Computed values

[r²SCAN] RhScF6 (#148), calculated at 600 K: median mean free path of heat-carrying phonons = 9.2 nm, median group velocity vg of the heat carriers = 3.1 km s⁻¹, median relaxation time of heat-carrying phonons = 2.8 ps
[r²SCAN+U] CrBiTeO6 (#163), calculated at 300 K: median mean free path of heat-carrying phonons = 22 nm, median group velocity vg of the heat carriers = 2.4 km s⁻¹, median relaxation time of heat-carrying phonons = 11 ps